According to PET-OMat-S+D3(BJ) (machine-learned potential), Ba2Cu2SSe2 (P-1) has a unit cell volume (Z = 1) of 166.4 Å³.
At the DFT (PBEsol) level, NaLaTi2O6 (P4/mmm) shows a unit cell volume of 116.0 Å³, a number of atoms in the cell of 10 and a volume per atom of 11.60 Å³.
According to r2SCAN+rVV10, C10H15As5Cu2FeI2 (P-1) has a unit cell volume of 954.8 Å³ and a number of formula units Z of 2.
According to DFT (PBE), Fe3PdN (Pm-3m) has a unit cell volume of 57.92 Å³ and a number of atoms in the cell of 5.
According to SevenNet-0 (machine-learned potential), strontium barium titanium oxide (SrBaTi2O6) (P4/mmm) has a unit cell volume of 127.0 Å³ and a number of formula units Z of 1.
According to DFT-LDA, strontium platinum phosphide (Sr4Pt3P) (Pmm2) has a unit cell volume of 201.2 Å³, a number of formula units Z of 1 and a volume per atom of 25.14 Å³.
At the HSE06 hybrid DFT level, SbAsP6 (R3) shows a unit cell volume (hexagonal axes) of 517.5 Å³ and a number of atoms in the cell of 24.
According to DFT-LDA, Pt3Ni2Au (P4/mmm) (remark: doubtful) has a unit cell volume of 81.55 Å³ and a number of formula units Z of 1.
At the r2SCAN+rVV10 level, CsCl-type AgCl shows a unit cell volume of 38.16 Å³ and a number of atoms in the cell of 2.
According to r2SCAN+rVV10, C12H10O2 (P-1) has a unit cell volume (48 atoms) of 410.4 Å³ and a volume per atom of 8.550 Å³.
According to r2SCAN meta-GGA, barium indium arsenide (BaInAs) (Pnma) has a unit cell volume of 386.7 Å³ and a number of formula units Z of 4.
At the DFT (PBEsol) level, the Cr-Mn-Ga-Al compound Cr3MnGaAl (P4mm) shows a unit cell volume (6 atoms) of 71.42 Å³ and a volume per atom of 11.90 Å³.
According to r2SCAN meta-GGA, TiSiS (P4/nmm) has a unit cell volume of 89.28 Å³ and a number of formula units Z of 2.
At the r2SCAN+rVV10 level, Mn2CrSbS6 (Cm) shows a unit cell volume (Z = 2) of 393.0 Å³ and a volume per atom of 19.65 Å³.
According to DFT (PBE), iron nickel boride (Fe3NiB4) (Cm) has a unit cell volume of 127.3 Å³, a number of formula units Z of 2 and a volume per atom of 7.955 Å³.
According to r2SCAN meta-GGA, the Cr-Sn compound Cr3Sn (Pm-3n) has a unit cell volume of 107.6 Å³ and a number of atoms in the cell of 8.
At the MACE-MPA-0 (machine-learned potential) level, Mg2SSe (R-3m) shows a unit cell volume (hexagonal axes) of 230.9 Å³ and a number of formula units Z of 3.
According to PW91, white tin (Sn) has a unit cell volume of 115.6 Å³ and a number of atoms in the cell of 4.
At the SevenNet-l3i5 (machine-learned potential) level, W3Si4Ge2 (Fmm2) shows a unit cell volume of 513.4 Å³ and a number of formula units Z of 4.
According to DFT (PBEsol), Na6Se2O8FCl (Fm-3m) has a unit cell volume (Z = 4) of 1119 Å³.
According to r2SCAN+D3(BJ)-ATM, magnesium zinc sulfide (MgZn4S5) (I-4) has a unit cell volume of 398.8 Å³ and a number of atoms in the cell of 20.
According to r2SCAN meta-GGA, tantalum molybdenum boride (Ta3Mo2B2) (Cmmm) has a unit cell volume (14 atoms) of 188.6 Å³.
According to r2SCAN+rVV10, Cs2Tl2NiPdSe4 (Pmm2) has a unit cell volume of 289.3 Å³, a number of formula units Z of 1 and a volume per atom of 28.93 Å³.
According to rev-vdW-DF2, Nb2SnTe6 (C2/m) has a unit cell volume of 480.0 Å³ and a number of atoms in the cell of 18.
At the r2SCAN+D3(BJ) level, strontium aluminum oxide (SrAl2O4) (Pnma) shows a unit cell volume (Z = 4) of 281.4 Å³.
According to r2SCAN meta-GGA, the Mg-Pd-Au compound Mg6Pd2Au (P-3m1) has a unit cell volume (Z = 1) of 162.2 Å³ and a volume per atom of 18.02 Å³.
According to DFT (PBEsol), L10 PdPt (P4/mmm) has a unit cell volume (Z = 1) of 29.60 Å³.
According to HSE06 hybrid DFT, Sr2BiSbV2O10 (P1) has a unit cell volume of 258.2 Å³ and a number of atoms in the cell of 16.
At the PET-OMat-S (machine-learned potential) level, K5CuBi2 (R-3m) shows a unit cell volume (hexagonal axes, Z = 3) of 935.7 Å³.
At the DFT (PBE) level, strontium fluoride (SrF2) (P4_2/mnm) shows a unit cell volume (Z = 2) of 120.5 Å³.
According to DFT (PBEsol), sodium silver cadmium selenide (NaAgCdSe2) (P3m1) has a unit cell volume (5 atoms) of 117.4 Å³.
According to PET-OMAD-S (machine-learned potential), Ga4Al3P2As5 (Imm2) has a unit cell volume (Z = 2) of 616.9 Å³.